Simulation summary

At the r²SCAN+D4, harmonic level, Cl2 Se1 Y2 (space group #166) shows a min. optical phonon freq. at Γ (DFT-r2SCAN, neg. if imag.) of 98 cm⁻¹, a highest optical phonon frequency at the Gamma point calculated with r2SCAN without LO/TO splitting of 251 cm⁻¹, a r2SCAN minimum phonon frequency ω_min over cell-doubling modes (< 0 if imaginary) of -20 cm⁻¹ and a maximum phonon frequency (r2SCAN) of 260 cm⁻¹.
According to r²SCAN, harmonic, Al20 Li2 Mg1 (space group #139) has a min. optical phonon freq. at Γ (DFT-r2SCAN, neg. if imag.) of 26 cm⁻¹, a highest optical phonon frequency at the Gamma point calculated with r2SCAN without LO/TO splitting of 350 cm⁻¹, a r2SCAN minimum phonon frequency ω_min over cell-doubling modes (< 0 if imaginary) of -98 cm⁻¹, a r²SCAN minimum phonon frequency (negative if imaginary, otherwise set to 0) of -98 cm⁻¹ and a maximum phonon frequency (r2SCAN) of 386 cm⁻¹.
According to r²SCAN+rVV10, harmonic, Al1 Ba1 Ge1 (space group #187) has a min. optical phonon freq. at Γ (DFT-r2SCAN, neg. if imag.) of 57 cm⁻¹, a highest optical phonon frequency at the Gamma point calculated with r2SCAN without LO/TO splitting of 347 cm⁻¹, a r2SCAN minimum phonon frequency ω_min over cell-doubling modes (< 0 if imaginary) of 32 cm⁻¹, a r²SCAN minimum phonon frequency (negative if imaginary, otherwise set to 0) of 0 cm⁻¹, a maximum phonon frequency (r2SCAN) of 347 cm⁻¹ and an average phonon frequency ⟨ω⟩ calculated with r2SCAN of 148 cm⁻¹.